Calculated properties

formula  space group  case  theory  remark  result
monoclinic hafnium(IV) oxide  -  F–vacancy defect pair (F_O–V_O)  PBE0  at or just beyond a band edge in HSE06  (3-/2-) level relative to the valence band maximum 6.21 eV; (3-/2-) level's depth below the conduction band minimum 0.24 eV
monoclinic CsCu₂TcI₈  No. 12  -  r2SCAN+U+rVV10  -  zz component of the Cs electric-field-gradient tensor in its principal axis system 6.05 ×10²¹ V/m²; electric field gradient asymmetry η at the cesium nucleus 0.42; Cs quadrupolar coupling constant CQ (absolute value) 0.502 MHz; highest ν_NQR(Cs) 0.106 MHz; zz component of the Cu electric-field-gradient tensor in its principal axis system -1.33 ×10²¹ V/m²; electric field gradient asymmetry η at the copper nucleus 0.18
Zr3Pd4Zn4  Immm  -  r2SCAN  -  shortest Pd–Zn distance 2.54 Å; nearest-neighbour spacing d(Zr–Zr) 2.89 Å
monoclinic SnSi₁₀C  No. 6  neutral antisite Si on the Sn sublattice (Si_Sn), 72-atom supercell, referenced to the pure elements  HSE06  doubtful: it includes the strain energy of another functional's geometry  ΔEf -0.51 eV
tetragonal Rb₄RhO₄  No. 87  -  r2SCAN  -  in-plane (ab) hole effective mass 32 mₑ
4H-carborundum  -  F–O defect pair (Fᵢ–Oᵢ)  r2SCAN  -  metastable (0/+) level relative to the valence band maximum 0.89 eV; metastable (-/0) level relative to the valence band maximum 0.40 eV
rhombohedral SrLaPSe  No. 160  -  TASK  -  CBM effective mass 0.43 mₑ
Sr3Ca5Te8  R-3m  -  r2SCAN+rVV10  -  shortest Ca–Te distance 3.18 Å; shortest Sr–Te distance 3.29 Å
orthorhombic Tl₂Ag₂GeTe₄  No. 42  -  r2SCAN+rVV10  -  zz component of the Tl electric-field-gradient tensor in its principal axis system -5.90 ×10²¹ V/m²; electric field gradient asymmetry η at the thallium nucleus 0.79; zz component of the Ag electric-field-gradient tensor in its principal axis system -3.01 ×10²¹ V/m²; electric field gradient asymmetry η at the silver nucleus 0.27; zz component of the Ge electric-field-gradient tensor in its principal axis system -1.10 ×10²¹ V/m²; electric field gradient asymmetry η at the germanium nucleus 0.77
monoclinic Tl₃La₂NpSe₆  No. 12  -  r2SCAN+rVV10  -  ΔHf -1.55 eV per atom
Mg2Pd9Ag  P4/mmm  -  r2SCAN  -  ħω_p 4.93 eV; root mean square (RMS) electron velocity on the Fermi surface 3.92 ×10⁵ m/s; ρλ 10.2 ×10⁻¹⁶ Ω m²; minimum unscreened plasma frequency 4.78 eV; highest plasma frequency ωp in any direction 5.00 eV; best-axis ρλ 10.0 ×10⁻¹⁶ Ω m²
trigonal AgScTe₂  No. 164  temp. 300 K  r2SCAN+rVV10  -  lattice thermal conductivity (kL) 1.0 W m-1 K-1; isotope-pure lattice thermal conductivity (LTC) 1.0 W m-1 K-1; lattice thermal conductivity κL for 100 nm grains 0.82 W m-1 K-1; phonon thermal diffusivity 0.65 mm²/s; CV per unit volume 1.55 MJ/(m³ K); heat-capacity-weighted phonon–phonon linewidth in per cent of frequency 7.1